Simulation summary

Q: What does GGA-PBEsol give for the (010) face of ordered SnS0.5Te0.5 (Pmc21) (13.8 Å film) (remark: doubtful: the cells may differ in a second way, such as a distortion that only some of them made, so their differences needn't come from the stated change)?
A: The γ_surf is 0.29 J m-2.

Task: estimate the HSE06+D3 result for hexagonal close-packed osmium.
Answer: bulk modulus B0 488 GPa
When it is measured, the bulk modulus is 373 GPa (hcp, 298 K, annealed).

Q: What does PET-OMAD-S (machine-learned potential) give for ordered MgS0.75Te0.25 (R3m)?
A: The frequency of the lowest Γ-point optical mode (negative values denote imaginary frequencies) is 37.93 cm-1.

Q: What does vdW-DF3-opt1 give for Sc2PdCu (Fm-3m)?
A: The bulk modulus B0 is 113 GPa.

Q: What does r²SCAN give for Sr3RuO6 (R-3) (remark: may be too low, without LO-TO splitting)?
A: The phonon cutoff frequency is 684 cm-1.

Task: estimate the r2SCAN+U shifted to the HSE06 gap result for MgCoSi2O6 (C2/c).
Answer: refractive index at 29° from [001] at a wavelength of 589 nm 1.69, refractive index at 589 nm for light polarized along b 1.70 and refractive index at 589 nm in a direction 51° from the a axis 1.70

Q: What does GGA-PBEsol give for Mg2Pb2SnS5 (R3m) (+1.2% uniaxial strain along [0001])?
A: The frequency of the lowest Γ-point optical mode (negative values denote imaginary frequencies) is 37.12 cm-1.

Task: estimate the HSE result for In2AlN3 (Cmc21).
Answer: computed minimum vertical gap between the valence and conduction bands 2.10 eV and computed fundamental gap including spin–orbit effects 2.10 eV